Q: What does r²SCAN give for B2 ScPt in Pm-3m?
A: The unscreened plasma energy of free electrons is 7.44 eV, the lowest plasmon is 2.63 eV, the width of clear window above plasmon is 0.00 eV, the plasmonic quality −ε1/ε2 at 633 nm is 0.98, the sunlight absorbed by an opaque piece is 34 % and the daylight through a 10 nm film is 57 %.

Task: estimate the r²SCAN result for Ti3CSe3 in P2_1/m.
Answer: unscreened plasma energy of free electrons 1.78 eV, least unscreened plasma energy over polarisations 0.51 eV, lowest plasmon 20.60 eV, sunlight absorbed by an opaque piece 56 %, daylight through a 10 nm film 36 % and width of hyperbolic range 0.36 eV

Q: What does r²SCAN give for the Ba-Zn-Sn compound BaZnSn3 in I4mm?
A: The unscreened plasma energy of free electrons is 5.71 eV, the least unscreened plasma energy over polarisations is 2.09 eV, the lowest plasmon is 11.33 eV, the sunlight absorbed by an opaque piece is 38 %, the daylight through a 10 nm film is 17 % and the width of hyperbolic range is 0.63 eV.

Task: estimate the r²SCAN result for the Ni-Cu-Zn compound Ni3Cu2Zn2 in C2/m.
Answer: unscreened plasma energy of free electrons 5.51 eV, least unscreened plasma energy over polarisations 5.45 eV, lowest plasmon 11.41 eV, plasmonic quality −ε1/ε2 at 633 nm 0.46, sunlight absorbed by an opaque piece 33 % and daylight through a 10 nm film 26 %